Simulation summary

crystal; symmetry; system; functional; result
rhombohedral SrLaON; R3m; evaluated at temperature T = 600 K; r2SCAN meta-GGA; "cubic forces at classical thermal displacements percent of harmonic 21; four phonon percent of heat carrying phonons scattering 18; tunnelling percent of conductivity 12"
monoclinic MgMnP4O12; C2/c; evaluated at temperature T = 300 K; r2SCAN+U; cubic forces at classical thermal displacements percent of harmonic 13
orthorhombic ZnGaSnSb3; Imm2; evaluated at temperature T = 300 K; r2SCAN+rVV10; "cubic forces at classical thermal displacements percent of harmonic 19; four phonon percent of heat carrying phonons scattering 16; tunnelling percent of conductivity 1"
tetragonal AlAsO4; I-4; evaluated at temperature T = 300 K; r2SCAN meta-GGA; cubic forces at classical thermal displacements percent of harmonic 14
orthorhombic TiP2S6; Fdd2; evaluated at temperature T = 300 K; r2SCAN meta-GGA; "cubic forces at classical thermal displacements percent of harmonic 17; four phonon percent of heat carrying phonons scattering 17; tunnelling percent of conductivity 7"
orthorhombic Ba3Al2As4; Pnma; evaluated at temperature T = 300 K; r2SCAN+rVV10; "cubic forces at classical thermal displacements percent of harmonic 20; four phonon percent of heat carrying phonons scattering 5; tunnelling percent of conductivity 12"
MgNi2O4; I41/a; at 600 K; r2SCAN+U; "cubic forces at classical thermal displacements percent of harmonic 21; four phonon percent of heat carrying phonons scattering 5; tunnelling percent of conductivity 7"
tetragonal Ag2CdO4; I41/amd; evaluated at temperature T = 300 K; r2SCAN meta-GGA; "cubic forces at classical thermal displacements percent of harmonic 18; four phonon percent of heat carrying phonons scattering 8; tunnelling percent of conductivity 5"